## LaMn₄Se₈ in R3̄m
HSE results
theoretical bandgap Eg for a single spin orientation: 2.06 eV

## PuBr₂ in P3̄m1
HSE results
theoretical bandgap Eg for a single spin orientation: 5.12 eV

## Sr2CoRhO6 in C2/m
HSE results
theoretical bandgap Eg for a single spin orientation: 3.26 eV

## Mn₂V₄O₉ in C2/c
HSE results
theoretical bandgap Eg for a single spin orientation: 5.16 eV

## Ag₂CuSiS₄ in I4̄
HSE results
theoretical bandgap Eg for a single spin orientation: 2.98 eV

## MnIrS₃ in R3̄
HSE results
theoretical bandgap Eg for a single spin orientation: 2.06 eV

## Ag₂PO₄ in Fddd
HSE results
theoretical bandgap Eg for a single spin orientation: 3.67 eV

## BaTbMn₂O₆ in Cmmm
HSE results
remark: 4f levels left out
theoretical bandgap Eg for a single spin orientation: 4.19 eV

## Ag₆TiF₁₂ in R3̄
HSE results
theoretical bandgap Eg for a single spin orientation: 3.88 eV

## Sr2RhTiO6 in C2/m
HSE results
theoretical bandgap Eg for a single spin orientation: 2.78 eV

## Ag6HgF12 in R-3
HSE results
theoretical bandgap Eg for a single spin orientation: 3.76 eV

## Ba₂ScSnO₆ in Fm3̄m
HSE results
theoretical bandgap Eg for a single spin orientation: 6.55 eV

## Tb16B4Br23 in C2/m
HSE results
remark: 4f levels left out
theoretical bandgap Eg for a single spin orientation: 0.31 eV

## Sr₃La₂CoFe₄O₁₅ in R3̄m
HSE results
theoretical bandgap Eg for a single spin orientation: 2.37 eV

## KSrCu₂Cl₆ in P1̄
HSE results
theoretical bandgap Eg for a single spin orientation: 5.65 eV

## MnAlCr₂Se₆ in R3
HSE results
theoretical bandgap Eg for a single spin orientation: 2.14 eV

## Eu₂MgNbO₆ in P2₁/c
HSE results
theoretical bandgap Eg for a single spin orientation: 5.33 eV

## CsPdPu2S4 in Cmcm
HSE results
theoretical bandgap Eg for a single spin orientation: 2.25 eV

## Rb2V3MoF12 in R-3m
HSE results
theoretical bandgap Eg for a single spin orientation: 8.37 eV

## Bi₅Ga₂O₁₂ in C2/m
HSE results
theoretical bandgap Eg for a single spin orientation: 1.93 eV

## Rb2KAcF8 in I-4m2
HSE results
theoretical bandgap Eg for a single spin orientation: 9.17 eV